First-principles data

| formula | symmetry | functional | result |
|---|---|---|---|
| CaCl2-type CaBr2 | - | DFT (r2SCAN) | cell volume V 198.4 Å³; number of formula units Z 2 |
| Nb3Ag4 | I4/mmm | SG4 | cell volume V (Z = 2) 239.9 Å³; volume per atom 17.13 Å³ |
| orthorhombic SrF2 | - | DFT (PBE) | unit-cell volume (Z = 4) 184.7 Å³ |
| SnGaInO5 | Pnma, orthorhombic | DFT (r2SCAN) | cell volume V (32 atoms) 416.3 Å³; volume per atom 13.01 Å³ |